Calculated properties

ordered Ga<sub>0.75</sub>Al<sub>0.25</sub>Sb (#215) by r²SCAN → rate of change of band-gap energy with temperature at room temperature -0.31 meV/K, energy gap shift due to zero-point motion -37 meV, band gap renormalization at room temperature -106 meV, E<sub>g</sub>(300 K) − E<sub>g</sub>(0 K) -69 meV, average electronic permittivity ε<sub>el</sub> 13.60
Sc<sub>2</sub>GeTe<sub>4</sub> (#12) by r²SCAN → fixed-lattice el-ph contribution to dE_g/dT at room temperature -0.09 meV/K, band gap ZPR at fixed lattice parameters -38 meV, vibrational correction to the static bandgap at room temperature without lattice expansion -54 meV
IrAsP (P21/c) by r²SCAN → thermal-expansion term (dE_g/dT)_TE at room temperature -0.05 meV/K, thermal-expansion term of the zero-point band-gap renormalisation -4 meV, band gap shift at room temperature due to zero-point and thermal lattice expansion -15 meV
CdTe (#181) by r²SCAN → fixed-lattice el-ph contribution to dE_g/dT at room temperature -0.09 meV/K, band gap ZPR at fixed lattice parameters -30 meV, vibrational correction to the static bandgap at room temperature without lattice expansion -50 meV